Simulation summary

compound & symmetry & case & method & remark & formation energy (charge +1, Fermi level at VBM) [eV] \\
\hline
calcium silver oxide CaAg₂O₄ & I4₁/a, no. 88 & substitutional La impurity at the Ca site (La_Ca), in equilibrium with the host's decomposition products & r2SCAN with HSE06 band edges & further charges may be stable & -2.13 \\